Computed values

Mn3In4Cl10 (space group I4/mmm) by r2SCAN+U+rVV10 -> unit cell volume (34 atoms) 880.9 Å³
monoclinic Ag3Sn5 (space group Cm, monoclinic) by PET-MAD-S 1.6 (machine-learned potential) -> unit cell volume (16 atoms) 384.6 Å³
NiTeO4 (space group P21/c) by r2SCAN+rVV10 -> unit cell volume (Z = 2) 130.0 Å³
tetragonal V2N (space group P42/mnm, tetragonal) by r2SCAN -> unit cell volume 63.36 Å³, number of formula units Z 2
monoclinic Cd3HgS3Se (space group Pm, monoclinic) by PBEsol -> unit cell volume 205.5 Å³, number of atoms in the cell 8, volume per atom 25.68 Å³
rhombohedral SbAlF6 (space group R-3, rhombohedral) by WC -> unit cell volume (hexagonal axes, Z = 3) 316.0 Å³, volume per atom 13.17 Å³
hexagonal Ti2NbGeC2 (space group P63/mmc, hexagonal) by r2SCAN -> unit cell volume (12 atoms) 151.8 Å³
tetragonal AgBiF4 (space group I41/amd, tetragonal) by PET-MAD-S 1.6 (machine-learned potential) -> unit cell volume 363.2 Å³, number of atoms in the cell 24